Calculated properties

TaNbW₆ (space group #44) by SevenNet-l3i5 (machine-learned potential) → cell volume V 263.8 Å³, number of formula units Z 2, volume per atom 16.49 Å³
MoNb₃CrN₅ (space group #44) by GGA-PBEsol → cell volume V (Z = 2) 200.1 Å³, volume per atom 10.00 Å³
1T''-VTe2 (space group C2/m) by r²SCAN+D3(BJ) → cell volume V (Z = 6) 436.9 Å³, volume per atom 24.27 Å³
titanium disulfide (TiS₂) (space group #194) by LDA → cell volume V (Z = 2) 106.4 Å³
NiZn₃ (space group #139) by r²SCAN+rVV10 → cell volume V 99.23 Å³, number of formula units Z 2
Ca₈ZnBeFe₆Si₁₆O₄₈ (space group #5) by r²SCAN+U → cell volume V (160 atoms) 1797 Å³
Ag₄WO₄ (space group #139) by LDA → cell volume V 238.8 Å³, number of formula units Z 2
NaRhS₂ (space group #164) by HSE → cell volume V (Z = 1) 70.76 Å³
Ti3TaZn2 (space group P-3m1) by r²SCAN+SOC → cell volume V (Z = 1) 95.96 Å³, volume per atom 15.99 Å³
AgMo₂F₁₄ (space group #2) by r²SCAN+U → cell volume V 233.1 Å³, number of formula units Z 1, volume per atom 13.71 Å³
GeSi₂ (space group #8) by LDA → cell volume V 485.7 Å³, number of formula units Z 8
GeBi2Te4 (space group I-4m2) by GGA-PBE → cell volume V (14 atoms) 479.1 Å³, volume per atom 34.22 Å³
Rb2Sr2GeNb2O10 (space group P4/mmm) by r²SCAN → cell volume V 472.6 Å³, number of atoms in the cell 34
Nb₂PtAl₃ (space group #65) by r²SCAN → cell volume V (12 atoms) 190.8 Å³
C₂HgN₂Se₂ (space group #14) by PET-MAD-S 1.6+D3(BJ) (machine-learned potential) → cell volume V (14 atoms) 298.3 Å³
LiLaP2 (space group P21/m) by r²SCAN → cell volume V (Z = 4) 329.4 Å³, volume per atom 20.59 Å³